First-principles data

## Ca2MnN2 (C2/m)
DFT (r2SCAN) results
AFM–PM transition temperature TN: 115 K
mean-field ordering temperature: 970 K
Curie-Weiss temperature θCW: -980 K
magnon bandwidth W: 108 meV
lowest magnon velocity: 27 km/s

## CrFeP (Pnma)
DFT (r2SCAN) results
a-axis hole effective mass: 2.0 m_e
b-axis hole effective mass: 2.3 m_e
effective mass of holes in the c direction: 4.2 m_e

## Ta3Cr8Al (P3m1)
DFT (r2SCAN) results
N(EF): 0.51 per eV per atom

## KCu2H3S2O10 (C2/m)
DFT (r2SCAN) results
computed minimum direct band gap: 1.59 eV

## Ba3PaF10 (Cmcm)
DFT (r2SCAN) results
electron m* (∥ c): 30 m_e

## Si3GeC2 (Cmc21), [100] axis strained uniaxially by +0.5%
hybrid DFT (HSE06) results
longest C–X distance (X = first-shell neighbor): 1.944 angstrom
avg. transverse strain εT: -0.081 %

## YHfCu2Ga2 (P-6m2)
DFT (r2SCAN) results
R(450 nm): 41 %
R(550 nm): 45 %
R(633 nm): 50 %
R(650 nm): 51 %

## Ti2FeIr2CuIn2 (P-4m2)
DFT (r2SCAN) results
logarithmic volume derivative of the magnetic moment: 1.36
B: 175 GPa

## BaSrMgSi2O7 (P21), Al on Si's site, site 2a at 0.46 0.2 0.88, in the growth that favours it most
r2SCAN with HSE06 band edges results
ΔEf(q = +2) with the Fermi energy at the VBM: 1.28 eV
ΔEf(q = 0) with the Fermi energy at the VBM: 1.81 eV
ΔEf(q = -1) with the Fermi energy at the VBM: 3.81 eV

## ZnSnO2 (Cmc21)
r2SCAN+rVV10 results
formation enthalpy: -1.49 eV atom⁻¹

## MnIr3 (Cmmm), 193Ir Mössbauer spectrum
DFT (r2SCAN) results
mean isomer shift δ with respect to metallic iridium: 0.35 mm/s

## MgCd4Se5 (I-4), hole-type charge carriers
r2SCAN + SOC results
highest power factor normalised by the relaxation time at room temperature: 7.5 ×10¹⁰ W/(m K² s)
highest power factor normalised by the relaxation time at 600 K: 24 ×10¹⁰ W/(m K² s)
highest power factor normalised by the relaxation time at 900 K: 42 ×10¹⁰ W/(m K² s)

## Li2UI6 (P-31c)
r2SCAN+rVV10 results
computed band gap of the monolayer: 0.97 eV
computed smallest vertical gap between same-spin bands of the free-standing layer: 0.98 eV
computed monolayer bandgap with SOC: 0.77 eV

## FeNi2Sb (Fm-3m)
DFT-PBEsol results
remark: not the ground state
highest spin magnetic moment among all atomic sites: 2.746 μ_B

## Mg2Cd3S3Se2 (Imm2), [001] axis strained uniaxially by -0.5%
DFT-PBEsol results
V/N: 25.1 Å^3/atom

## Tl3LaPu2Te6 (C2/m)
r2SCAN+rVV10 results
density of states effective mass for electrons: 6.8 m_e
effective density of states in the conduction band at room temperature: 4.4e+20 per cm³
separation between the lowest conduction band and the next one of the same spin: 0.00 eV
hole effective mass: 0.70 m_e
valence band DOS mass: 0.70 m_e
valence-band effective DOS at room temperature: 1.5e+19 per cm³

## In4SeS3 (Cm), +1% (100) biaxial strain, out-of-plane dimension fixed
DFT (LDA) results
computed minimum vertical band gap: 0.347 eV

## lisiguangite (BiCuPtS3), Bi on the Pt site, in the growth regime where the defect forms most readily
r2SCAN with HSE06 band edges results
ΔEf(q = -1) with the Fermi energy at the VBM: 2.06 eV

## Co3Sn2 (R-3m), neutral Sn vacancy (6-fold site), cell size N_atoms = 30
PBEsol+DMFT results
largest screened d-shell local moment in the paramagnetic phase: 0.932 μ_B
largest unscreened (instantaneous) d-shell local moment: 1.618 μ_B

## Ba12Sr6Mg (R-3)
DFT (r2SCAN) results
remark: metallic, and in good metals electrons carry most of the heat
Pugh's ductility index (B/G): 2.19
longitudinal wave velocity: 2.19 km/s
S-wave velocity VS: 1.17 km/s
Debye-averaged speed of sound: 1.30 km/s
TD: 98 K
κL,min: 0.16 W/(m·K)

## MnCrF4 (P21/c)
r2SCAN+U results
elastic constant C46: -16.2 GPa

## baddeleyite-type TiO2 (P21/c)
DFT (r2SCAN) results
axial strain εa (%) at a volume strain of 1%: 0.38
percentage b-axis strain at 1% volumetric strain: 0.16
per cent change in c-axis length for a unit-cell volume change of 1 per cent: 0.49

## KInSe (Pmn21), gap: HSE06, wavelength: 589, thickness: 500
r2SCAN+rVV10 with independent particles and HSE06's gap, at long wavelengths results
long-wavelength refractive index (IPA): 2.58
IPA birefringence Δn(0) in the static limit: 0.231

## HfO2 (Pca21), As on O's site, site 4a at 0.13 0.43 0.36
r2SCAN with HSE06 band edges results
remark: further charges may be stable
ZPL (h⁺ capture at q = -1): 3.41 eV
photoluminescence peak energy for radiative recombination of a valence-band hole with the defect in charge state -1: 2.48 eV